First-principles data

Crystal  Symmetry  System  Theory  Remark  Result
RuAsP  No. 31  -  r2SCAN  -  highest linear electro-optical (Pockels) coefficient 2.31 pm/V; largest EO figure of merit n³r 191 pm/V; largest electro-optic n³r normalised to the permittivity along the field 6.73 pm/V
Hf2NiAl3  No. 194  -  r2SCAN  -  N(EF) with SOC 0.69 per eV per atom; cohesive energy per atom with spin-orbit coupling (SOC) 5.15 eV/atom
Mn3Ga4  No. 12  -  r2SCAN  -  elastic tensor component C44 19.1 GPa; elastic tensor component C55 44.1 GPa; elastic tensor component C66 65.6 GPa; elastic tensor component C15 10.5 GPa; elastic tensor component C25 -11.3 GPa; elastic tensor component C35 11.0 GPa
CsNa2PuF6  R3  -  r2SCAN  -  calculated band-gap energy 1.23 eV
NiPO4  Pnma  at 300 K  r²SCAN+U  -  phonon thermal conductivity 7.3 W m-1 K-1; phonon thermal conductivity of the isotopically pure crystal 7.3 W m-1 K-1; lattice thermal conductivity at a grain size of 100 nm 4.9 W m-1 K-1; phonon thermal diffusivity 2.8 mm²/s; constant-volume volumetric heat capacity ρc_v 2.65 MJ/(m³ K); heat-capacity-weighted phonon–phonon linewidth in per cent of frequency 1.9
Ba3Au2Zn2Sb4  P-3m1  -  r²SCAN+rVV10  -  ε″ (interband, 3 eV) 12; ε″ (interband, 5 eV) 8.2
ZrGaAl2(112) surface  No. 123  -  r2SCAN  -  work function φ 4.25 eV
Cu(BF4)2  No. 12  -  r²SCAN+rVV10  -  magnetisation μ0M 0.093 T
NaTbS2  No. 166  -  r2SCAN  -  single-axis rms displacement u_rms (Na, 0 K) 0.072 Å; single-axis rms displacement u_rms (Tb, 0 K) 0.035 Å; single-axis rms displacement u_rms (S, 0 K) 0.051 Å
cubic BaTe(100) on top of cubic Ca3SnO(100)  -  -  r²SCAN+rVV10  -  work of separation (WoS) 0.648 J m-2; shortest interatomic distance across the interface 2.69 Å; interfacial dipole energy 0.517 eV
Rb3PuCl7  Cm  -  r²SCAN+rVV10  -  site-projected magnetic moment of Pu 3.87 μB
Sr3Cd3Sb4  No. 220  -  HSE06  -  calculated band-gap energy 0.97 eV
double perovskite Sr2CoUO6  -  -  r²SCAN+U and HSE06  -  maximum polar-mode LO frequency ωLO 684 cm⁻¹
NbCrC2  No. 166  double counting: fixed, bands: pbesol, kelvin: 600  PBEsol+DMFT at 600 K with a fixed double counting  -  DMFT magnetic-ion character of the band-edge states (lesser of the two edge values, 0 if there is no gap or a broad band defines it) 0.00 %
Ti2RuPdSb2  No. 122  -  GW (G₀W₀@r²SCAN)  -  calculated lowest direct bandgap 1.07 eV; quasiparticle residue at the top of the valence band 0.71; Z_CBM 0.70; calculated electronic band gap Eg with SOC included 0.87 eV; calculated spin-orbit-corrected direct band-gap energy 1.03 eV
Cr3AlN2  No. 194  -  PBEsol  -  C13 153.4 GPa; C33 396.7 GPa; C44 118.3 GPa; maximum spin magnetic moment on a single atom 1.918 μB; Poisson's ratio νH in the Hill approximation 0.299; polycrystalline P-wave velocity 7.788 km/s
AsSBr  No. 14  -  r²SCAN+rVV10  -  average As vibrational frequency ωav 161 cm⁻¹; average S vibrational frequency ωav 244 cm⁻¹; average Br vibrational frequency ωav 98 cm⁻¹
Tl2BaP4O12  No. 82  -  r2SCAN  -  Vzz at the P nucleus -8.02 ×10²¹ V/m²; electric field gradient asymmetry η at the phosphorus nucleus 0.62
Sr2Ir4SnSb3  P-4m2  -  r2SCAN  -  real part of the dielectric function at 633 nm -1.9; imaginary dielectric function ε2(633 nm) 12
Mg2IrCu3  R-3m  -  r2SCAN  -  mean atomic volume 14.5 A^3/atom
Hf3RuAl3Si2  No. 189  -  r2SCAN  -  total spin mag. moment incl. SO coupling 0.00 μB per formula unit
Mg3AuZn2  No. 65  -  r2SCAN  -  CIELAB lightness 96; color coordinate a* -2; yellowness (b*) 5; chroma C* 6
Ba2Sn  No. 62  vacancy on the Sn sublattice, in the growth that favours it most  r²SCAN with HSE06 band edges  further charges may be stable  energy of defect formation with the Fermi level at the gap centre 0.13 eV
Ag5TeO6  C2/m  -  r2SCAN  -  2p orbital population per O atom (occupied states) 5.0; oxygen 2p band centre (filled states only, Fermi level at zero) -3.88 eV